First-principles data

| crystal | symmetry | method | remark | result |
|---|---|---|---|---|
| Ti-Rh-Pt compound Ti5Rh4Pt | P4/mmm | PET-OMat-S (machine-learned potential) | - | unit cell volume (Z = 1) 151.2 Å³ |
| calcium tin fluoride Ca2SnF8 | C2/m | MS1 | - | unit cell volume (Z = 2) 313.6 Å³; volume per atom 14.26 Å³ |
| sodium magnesium tin selenide Na2MgSnSe4 | I-4 | PET-OMat-S (machine-learned potential) | doubtful: it relaxed to a cell whose proportions differ from the given one's by over 8% | unit cell volume (16 atoms) 493.2 Å³; volume per atom 30.83 Å³ |
| cadmium zinc lead arsenide CdZnPb2As4 | I-4 | PET-MAD-S 1.6 (machine-learned potential) | - | unit cell volume (16 atoms) 451.4 Å³; volume per atom 28.21 Å³ |
| Ba(ClO3)2·H2O | C2/c | r2SCAN+rVV10 | - | unit cell volume 640.8 Å³; number of formula units Z 4; volume per atom 13.35 Å³ |
| sodium cobalt fluoride NaCoF6 | R-3m | r2SCAN+U | - | unit cell volume (hexagonal axes, Z = 3) 285.8 Å³ |
| cobalt rhodium vanadium oxide CoRh5V6O24 | P1 | r2SCAN+U | - | unit cell volume (Z = 1) 370.8 Å³ |
| vanadium molybdenum nitride VMoN2 | P3m1 | LDA | - | unit cell volume (Z = 2) 71.91 Å³ |
| potassium lithium magnesium telluride KLiMgTe2 | Cm | r²SCAN | - | unit cell volume 315.8 Å³; number of formula units Z 2 |
| hafnium tungsten zirconium carbide Hf3W3Zr2C4 | P3m1 | GGA-PBEsol | - | unit cell volume 174.3 Å³; number of formula units Z 1; volume per atom 14.52 Å³ |
| LaSi2TaO8 | I-4m2 | MACE-MPA-0 (machine-learned potential) | - | unit cell volume 290.4 Å³; number of atoms in the cell 24; volume per atom 12.10 Å³ |
| rubidium copper oxide RbCu3O2 | P-3m1 | GGA-PBE | - | unit cell volume 125.8 Å³; number of atoms in the cell 6 |